In experiments on TiN on ZrO2, the Schottky barrier for electrons is 2 eV (film, in ZrO2/SrO/ZrO2 capacitor stack, approximate, internal photoemission). TiN(001) on top of baddeleyite-structured ZrO2(111) was studied in r²SCAN+rVV10 with HSE06 band edges, where its n-SBH equals 0.696 eV.

P6/mmm YSi2(10-11) on P63mc AlN(10-10), fit 2 was studied in r²SCAN+rVV10 with HSE06 band edges (remark: this method failed a lab check: a barrier's change between two metals on one substrate), where its n-SBH equals 2.49 eV and its p-SBH equals 3.15 eV.